crystal, space group, functional, result
BaMg2Sb2(0001) on SnNb2O6(100), -, r2SCAN+rVV10, work of separation 0.64 J m-2; closest atomic contact across the interface 1.94 Å; interface dipole (ID) 0.30 eV
SrCu2F11, "I4/mcm, No. 140", r²SCAN, n-type DOS effective mass 11 m₀; effective density of states for electrons at T = 300 K 8.8e+20 per cm³; energy separation to the next conduction band of the same spin 0.38 eV; effective mass of holes 4.9 m₀; valence band DOS mass 16 m₀; Nv at 300 K 1.7e+21 per cm³